{"formula": "SnC7", "sg": "R3", "xc": "PET-MAD-S 1.6 (machine-learned potential)", "unit-cell volume (hexagonal axes) [Å³]": 189.3, "number of formula units Z": 3, "volume per atom [Å³]": 7.888}
{"formula": "Pd3Bi2Se2", "sg": "C2/m", "xc": "r²SCAN", "unit-cell volume (Z = 4) [Å³]": 625.8}
{"formula": "Rh2Al3", "sg": "P-3m1", "xc": "GGA-PBEsol", "conventional cell volume (5 atoms) [Å³]": 75.92}
{"formula": "TiO3", "sg": "P63/mmc", "xc": "MACE-MPA-0 (machine-learned potential)", "cell volume V (8 atoms) [Å³]": 111.1}